Simulation summary

Within r2SCAN meta-GGA, Hf2ZrNi9 (space group P4/mmm) is found to have an electronic DOS at the Fermi energy of 0.18 per eV per atom.

orthorhombic Mo3Rh5 (space group Amm2, No. 38) was studied in r2SCAN meta-GGA, where its electronic DOS at the Fermi energy equals 0.82 per eV per atom.

Within r2SCAN meta-GGA, LaY2Pd9 (space group P4/mmm) is found to have an electronic DOS at the Fermi energy of 0.26 per eV per atom.

Within r2SCAN meta-GGA, orthorhombic MnAl3 (space group Pmmn, No. 59) is found to have an electronic DOS at the Fermi energy of 0.21 per eV per atom.